{"compound": "Ca2PtRh3Sn4", "space_group": "P-4m2", "method": "r2SCAN meta-GGA", "plasma frequency [eV]": 3.86, "rms Fermi velocity [×10⁵ m/s]": 4.54, "resistivity times mean free path [×10⁻¹⁶ Ω m²]": 16.0, "lowest plasma frequency [eV]": 2.98, "highest plasma frequency [eV]": 4.24, "resistivity times mean free path along best axis [×10⁻¹⁶ Ω m²]": 13.3}
{"compound": "Al2Ni4Ti3", "space_group": "P-3m1", "method": "r2SCAN meta-GGA", "plasma frequency [eV]": 2.29, "rms Fermi velocity [×10⁵ m/s]": 1.68, "resistivity times mean free path [×10⁻¹⁶ Ω m²]": 17.4, "lowest plasma frequency [eV]": 2.28, "highest plasma frequency [eV]": 2.31, "resistivity times mean free path along best axis [×10⁻¹⁶ Ω m²]": 16.7}
{"compound": "Se5TeTl4", "space_group": "I4/m", "method": "r2SCAN+rVV10", "plasma frequency [eV]": 3.84, "rms Fermi velocity [×10⁵ m/s]": 5.49, "resistivity times mean free path [×10⁻¹⁶ Ω m²]": 19.3, "lowest plasma frequency [eV]": 2.97, "highest plasma frequency [eV]": 5.16, "resistivity times mean free path along best axis [×10⁻¹⁶ Ω m²]": 11.3}
{"compound": "La3YBi5", "space_group": "P63/mcm", "method": "r2SCAN+rVV10", "plasma frequency [eV]": 3.45, "rms Fermi velocity [×10⁵ m/s]": 6.54, "resistivity times mean free path [×10⁻¹⁶ Ω m²]": 29.7, "lowest plasma frequency [eV]": 2.15, "highest plasma frequency [eV]": 5.14, "resistivity times mean free path along best axis [×10⁻¹⁶ Ω m²]": 13.9}
{"compound": "Au2La5Rh", "space_group": "Pbam", "method": "r2SCAN meta-GGA", "plasma frequency [eV]": 2.30, "rms Fermi velocity [×10⁵ m/s]": 2.49, "resistivity times mean free path [×10⁻¹⁶ Ω m²]": 25.3, "lowest plasma frequency [eV]": 2.02, "highest plasma frequency [eV]": 2.60, "resistivity times mean free path along best axis [×10⁻¹⁶ Ω m²]": 20.1}
{"compound": "BaAg3Zn", "space_group": "P63/mmc", "method": "r2SCAN meta-GGA", "plasma frequency [eV]": 4.54, "rms Fermi velocity [×10⁵ m/s]": 6.54, "resistivity times mean free path [×10⁻¹⁶ Ω m²]": 17.3, "lowest plasma frequency [eV]": 4.50, "highest plasma frequency [eV]": 4.62, "resistivity times mean free path along best axis [×10⁻¹⁶ Ω m²]": 17.2}
{"compound": "Co3PdGa4", "space_group": "Pmmm", "method": "r2SCAN meta-GGA", "plasma frequency [eV]": 4.47, "rms Fermi velocity [×10⁵ m/s]": 6.05, "resistivity times mean free path [×10⁻¹⁶ Ω m²]": 15.7, "lowest plasma frequency [eV]": 3.13, "highest plasma frequency [eV]": 5.28, "resistivity times mean free path along best axis [×10⁻¹⁶ Ω m²]": 11.1}
{"compound": "Mg2Pd9Zn", "space_group": "P4/mmm", "method": "r2SCAN meta-GGA", "plasma frequency [eV]": 5.14, "rms Fermi velocity [×10⁵ m/s]": 3.99, "resistivity times mean free path [×10⁻¹⁶ Ω m²]": 9.24, "lowest plasma frequency [eV]": 4.83, "highest plasma frequency [eV]": 5.29, "resistivity times mean free path along best axis [×10⁻¹⁶ Ω m²]": 8.93}
{"compound": "CdLu3N", "space_group": "Pm-3m", "method": "r2SCAN meta-GGA", "plasma frequency [eV]": 0.58, "rms Fermi velocity [×10⁵ m/s]": 1.48, "resistivity times mean free path [×10⁻¹⁶ Ω m²]": 241}
{"compound": "Ta12V", "space_group": "R-3m", "method": "r2SCAN meta-GGA", "plasma frequency [eV]": 2.77, "rms Fermi velocity [×10⁵ m/s]": 2.68, "resistivity times mean free path [×10⁻¹⁶ Ω m²]": 20.6, "lowest plasma frequency [eV]": 2.46, "highest plasma frequency [eV]": 2.91, "resistivity times mean free path along best axis [×10⁻¹⁶ Ω m²]": 19.2}
{"compound": "SrFe6Ge6", "space_group": "P6/mmm", "method": "r2SCAN meta-GGA", "plasma frequency [eV]": 1.80, "rms Fermi velocity [×10⁵ m/s]": 2.72, "resistivity times mean free path [×10⁻¹⁶ Ω m²]": 43.4, "lowest plasma frequency [eV]": 1.62, "highest plasma frequency [eV]": 1.88, "resistivity times mean free path along best axis [×10⁻¹⁶ Ω m²]": 40.8}
{"compound": "Au3Ba4Br", "space_group": "Cmmm", "method": "r2SCAN meta-GGA", "plasma frequency [eV]": 1.62, "rms Fermi velocity [×10⁵ m/s]": 3.59, "resistivity times mean free path [×10⁻¹⁶ Ω m²]": 71.4, "lowest plasma frequency [eV]": 1.53, "highest plasma frequency [eV]": 1.77, "resistivity times mean free path along best axis [×10⁻¹⁶ Ω m²]": 64.2}
{"compound": "AgPdZn5", "space_group": "Imma", "method": "r2SCAN meta-GGA", "plasma frequency [eV]": 5.78, "rms Fermi velocity [×10⁵ m/s]": 8.41, "resistivity times mean free path [×10⁻¹⁶ Ω m²]": 13.4, "lowest plasma frequency [eV]": 5.02, "highest plasma frequency [eV]": 6.37, "resistivity times mean free path along best axis [×10⁻¹⁶ Ω m²]": 11.3}
{"compound": "P4Pd4Sr3", "space_group": "Pmmm", "method": "r2SCAN meta-GGA", "plasma frequency [eV]": 3.04, "rms Fermi velocity [×10⁵ m/s]": 5.24, "resistivity times mean free path [×10⁻¹⁶ Ω m²]": 29.2, "lowest plasma frequency [eV]": 2.56, "highest plasma frequency [eV]": 3.71, "resistivity times mean free path along best axis [×10⁻¹⁶ Ω m²]": 20.8}
{"compound": "AgInSc", "space_group": "P63/mmc", "method": "r2SCAN meta-GGA", "plasma frequency [eV]": 4.87, "rms Fermi velocity [×10⁵ m/s]": 5.62, "resistivity times mean free path [×10⁻¹⁶ Ω m²]": 12.8, "lowest plasma frequency [eV]": 3.90, "highest plasma frequency [eV]": 6.38, "resistivity times mean free path along best axis [×10⁻¹⁶ Ω m²]": 8.02}
{"compound": "AlB2Mn5Sc2", "space_group": "P4/mbm", "method": "r2SCAN meta-GGA", "plasma frequency [eV]": 3.02, "rms Fermi velocity [×10⁵ m/s]": 2.92, "resistivity times mean free path [×10⁻¹⁶ Ω m²]": 18.8, "lowest plasma frequency [eV]": 2.30, "highest plasma frequency [eV]": 4.11, "resistivity times mean free path along best axis [×10⁻¹⁶ Ω m²]": 10.7}
{"compound": "B4FeY", "space_group": "Pbam", "method": "r2SCAN meta-GGA", "plasma frequency [eV]": 2.09, "rms Fermi velocity [×10⁵ m/s]": 2.75, "resistivity times mean free path [×10⁻¹⁶ Ω m²]": 34.4, "lowest plasma frequency [eV]": 1.71, "highest plasma frequency [eV]": 2.47, "resistivity times mean free path along best axis [×10⁻¹⁶ Ω m²]": 26.7}
{"compound": "TaMnRuGa", "space_group": "F-43m", "method": "r2SCAN meta-GGA", "plasma frequency [eV]": 3.01, "rms Fermi velocity [×10⁵ m/s]": 3.24, "resistivity times mean free path [×10⁻¹⁶ Ω m²]": 18.3}
{"compound": "CaPd2Zn9", "space_group": "P6/mmm", "method": "r2SCAN meta-GGA", "plasma frequency [eV]": 5.36, "rms Fermi velocity [×10⁵ m/s]": 7.27, "resistivity times mean free path [×10⁻¹⁶ Ω m²]": 13.8, "lowest plasma frequency [eV]": 5.26, "highest plasma frequency [eV]": 5.56, "resistivity times mean free path along best axis [×10⁻¹⁶ Ω m²]": 11.7}
{"compound": "Mg2PdSn2", "space_group": "C2/m", "method": "r2SCAN meta-GGA", "plasma frequency [eV]": 4.35, "rms Fermi velocity [×10⁵ m/s]": 6.88, "resistivity times mean free path [×10⁻¹⁶ Ω m²]": 19.7, "lowest plasma frequency [eV]": 3.23, "highest plasma frequency [eV]": 5.48, "resistivity times mean free path along best axis [×10⁻¹⁶ Ω m²]": 13.8}
{"compound": "CrK2LiSe4", "space_group": "Fddd", "method": "r2SCAN+rVV10", "plasma frequency [eV]": 0.91, "rms Fermi velocity [×10⁵ m/s]": 1.77, "resistivity times mean free path [×10⁻¹⁶ Ω m²]": 112, "lowest plasma frequency [eV]": 0.34, "highest plasma frequency [eV]": 1.32, "resistivity times mean free path along best axis [×10⁻¹⁶ Ω m²]": 52.6}
{"compound": "C2Nb4PS", "space_group": "P-6m2", "method": "r2SCAN meta-GGA", "plasma frequency [eV]": 4.78, "rms Fermi velocity [×10⁵ m/s]": 5.72, "resistivity times mean free path [×10⁻¹⁶ Ω m²]": 13.3, "lowest plasma frequency [eV]": 3.69, "highest plasma frequency [eV]": 5.23, "resistivity times mean free path along best axis [×10⁻¹⁶ Ω m²]": 11.3}
{"compound": "CaInSrZn", "space_group": "F-43m", "method": "r2SCAN meta-GGA", "plasma frequency [eV]": 5.02, "rms Fermi velocity [×10⁵ m/s]": 7.28, "resistivity times mean free path [×10⁻¹⁶ Ω m²]": 14.8}
{"compound": "Al2B2Fe", "space_group": "P4/mbm", "method": "r2SCAN meta-GGA", "plasma frequency [eV]": 4.00, "rms Fermi velocity [×10⁵ m/s]": 4.38, "resistivity times mean free path [×10⁻¹⁶ Ω m²]": 14.5, "lowest plasma frequency [eV]": 3.56, "highest plasma frequency [eV]": 4.76, "resistivity times mean free path along best axis [×10⁻¹⁶ Ω m²]": 10.3}
{"compound": "AgRh4Sn3Sr2", "space_group": "P-4m2", "method": "r2SCAN meta-GGA", "plasma frequency [eV]": 3.25, "rms Fermi velocity [×10⁵ m/s]": 4.78, "resistivity times mean free path [×10⁻¹⁶ Ω m²]": 22.7, "lowest plasma frequency [eV]": 2.64, "highest plasma frequency [eV]": 3.52, "resistivity times mean free path along best axis [×10⁻¹⁶ Ω m²]": 19.4}
{"compound": "Pt5Si", "space_group": "C2/m", "method": "r2SCAN meta-GGA", "plasma frequency [eV]": 4.05, "rms Fermi velocity [×10⁵ m/s]": 3.82, "resistivity times mean free path [×10⁻¹⁶ Ω m²]": 12.7, "lowest plasma frequency [eV]": 3.78, "highest plasma frequency [eV]": 4.38, "resistivity times mean free path along best axis [×10⁻¹⁶ Ω m²]": 11.0}
{"compound": "Ca2CuGa3Pt4", "space_group": "P-4m2", "method": "r2SCAN meta-GGA", "plasma frequency [eV]": 4.26, "rms Fermi velocity [×10⁵ m/s]": 6.01, "resistivity times mean free path [×10⁻¹⁶ Ω m²]": 16.8, "lowest plasma frequency [eV]": 4.12, "highest plasma frequency [eV]": 4.32, "resistivity times mean free path along best axis [×10⁻¹⁶ Ω m²]": 15.8}
{"compound": "LaAg2GaGe", "space_group": "P4/nmm", "method": "r2SCAN meta-GGA", "plasma frequency [eV]": 4.62, "rms Fermi velocity [×10⁵ m/s]": 6.90, "resistivity times mean free path [×10⁻¹⁶ Ω m²]": 16.8, "lowest plasma frequency [eV]": 3.98, "highest plasma frequency [eV]": 4.91, "resistivity times mean free path along best axis [×10⁻¹⁶ Ω m²]": 14.5}
{"compound": "CaAu2Al3", "space_group": "C2/m", "method": "r2SCAN meta-GGA", "plasma frequency [eV]": 4.88, "rms Fermi velocity [×10⁵ m/s]": 6.97, "resistivity times mean free path [×10⁻¹⁶ Ω m²]": 15.0, "lowest plasma frequency [eV]": 3.90, "highest plasma frequency [eV]": 5.80, "resistivity times mean free path along best axis [×10⁻¹⁶ Ω m²]": 11.3}
{"compound": "Ga4Sn", "space_group": "C2/m", "method": "r2SCAN meta-GGA", "plasma frequency [eV]": 6.82, "rms Fermi velocity [×10⁵ m/s]": 11.1, "resistivity times mean free path [×10⁻¹⁶ Ω m²]": 12.7, "lowest plasma frequency [eV]": 5.88, "highest plasma frequency [eV]": 7.26, "resistivity times mean free path along best axis [×10⁻¹⁶ Ω m²]": 11.4}
{"compound": "AuPd3Sr2Zn4", "space_group": "P-4m2", "method": "r2SCAN meta-GGA", "plasma frequency [eV]": 4.28, "rms Fermi velocity [×10⁵ m/s]": 6.31, "resistivity times mean free path [×10⁻¹⁶ Ω m²]": 18.4, "lowest plasma frequency [eV]": 2.75, "highest plasma frequency [eV]": 4.86, "resistivity times mean free path along best axis [×10⁻¹⁶ Ω m²]": 14.9}
{"compound": "Cu4ScSi4Zr2", "space_group": "Immm", "method": "r2SCAN meta-GGA", "plasma frequency [eV]": 3.22, "rms Fermi velocity [×10⁵ m/s]": 4.20, "resistivity times mean free path [×10⁻¹⁶ Ω m²]": 21.5, "lowest plasma frequency [eV]": 2.51, "highest plasma frequency [eV]": 3.81, "resistivity times mean free path along best axis [×10⁻¹⁶ Ω m²]": 14.3}